| Compound | Space group | Functional | Remark | Result |
|---|---|---|---|---|
| SrSiSb$_2$ | #156 | MACE-MPA-0 (machine-learned potential) | doubtful: it relaxed to a cell whose proportions differ from the given one's by over 8% | cell volume 150.2 Å³; number of atoms in the cell 4 |
| Ge$_6$HBr$_5$ | #156 | vdW-DF-cx | - | cell volume 314.9 Å³; number of atoms in the cell 12 |
| HgNi$_{15}$TiSi$_7$O$_{32}$ | #8 | r²SCAN+U | - | cell volume 1090 Å³; number of formula units Z 2 |
| ZnSc$_2$SnN$_4$ | #82 | DFT (PBEsol) | - | cell volume (16 atoms) 220.7 Å³; volume per atom 13.79 Å³ |